{"compound": "ordered Sc0.5Ga0.5N(10-10) slab", "space_group": "R-3m", "system": "film thickness 4.5 Å", "method": "GAM", "remark": "doubtful: it includes the strain energy of another functional's geometry", "surface energy [J/m²]": 1.7}
{"compound": "MnTi2S6", "space_group": "C2/m", "method": "r2SCAN+rVV10", "layer electron affinity [eV]": 5.73, "layer thickness between outermost nuclei [Å]": 2.84, "layer strain when freed [%]": 0.0, "layer spacing in the crystal [Å]": 5.90, "shortest contact between layers [Å]": 3.65}
{"compound": "SnHgCu2Te3Se", "space_group": "Cm", "method": "HSE06+SOC", "undoped Seebeck coefficient (best conducting, 300 K) [μV/K]": -118, "undoped Seebeck coefficient (best conducting, 600 K) [μV/K]": -111, "undoped Seebeck coefficient (best conducting, 900 K) [μV/K]": -100, "undoped Seebeck coefficient (second, 300 K) [μV/K]": -156, "undoped Seebeck coefficient (second, 600 K) [μV/K]": -100, "undoped Seebeck coefficient (second, 900 K) [μV/K]": -80}
{"compound": "ordered Hg0.5Zn0.5Te", "space_group": "Cm", "method": "HSE06+SOC", "undoped Seebeck coefficient with scattering by density of states (600 K) [μV/K]": -613, "undoped Seebeck coefficient with scattering by density of states (900 K) [μV/K]": -406}